Computed values

* tetragonal C1 Cr2 Pt1 W1 (P4/mmm): TM unit-cell volume (5 atoms) 61.44 Å³
* VTi2Si3C6 (P3m1): DFT-PBEsol unit-cell volume 135.8 Å³, number of atoms in the cell 12, volume per atom 11.32 Å³
* Heusler MnNi2Sn: DFT-PBEsol unit-cell volume 212.1 Å³, number of formula units Z 4
* monoclinic Cd1 Hg1 Se2 Te2 Zn2 (C2): DFT-PBEsol unit-cell volume (16 atoms) 449.1 Å³
* orthorhombic Ac1 I2 O4 Sr2 Y1 (Amm2): MACE-MPA-0+D3(BJ) (machine-learned potential) unit-cell volume 473.8 Å³, number of formula units Z 2, volume per atom 23.69 Å³
* Ge3Sb2S3Te3 (Cm): PET-MAD-S 1.6 (machine-learned potential) unit-cell volume 629.9 Å³, number of formula units Z 2
* rhombohedral S2 Se2 Sn5 Te1 (R3m): HSE03 unit-cell volume (hexagonal axes) 826.4 Å³, number of formula units Z 3
* cubic B1 Ga24 In7 N32 (P-43m): r2SCANh unit-cell volume (Z = 1) 762.2 Å³, volume per atom 11.91 Å³
* La2CCl2 (P-3m1): r2SCAN+rVV10 unit-cell volume 129.9 Å³, number of formula units Z 1
* rhombohedral Si1 Ta5 (R-3m): MACE-MPA-0 (machine-learned potential) unit-cell volume (hexagonal axes) 317.8 Å³, number of atoms in the cell 18
* orthorhombic Al1 Au2 (Pnma): MACE-MPA-0 (machine-learned potential) unit-cell volume 204.3 Å³, number of atoms in the cell 12
* GdSc23Te12Se24 (Pmm2): r2SCAN+rVV10 unit-cell volume 1608 Å³, number of atoms in the cell 60
* Sc4Sb2PSe (P4/mmm): PET-OMAD-S (machine-learned potential) unit-cell volume (Z = 1) 174.4 Å³
* monoclinic Hf1 O4 Ti1 (P2/c): AM05 unit-cell volume 151.7 Å³, number of atoms in the cell 12, volume per atom 12.64 Å³
* trigonal N1 Se1 Zr1 (P-3m1): r2SCAN+rVV10 unit-cell volume (Z = 2) 102.6 Å³, volume per atom 17.10 Å³
* hexagonal Cu2 La1 Ni3 (P6/mmm): DFT-PBEsol unit-cell volume (Z = 1) 84.92 Å³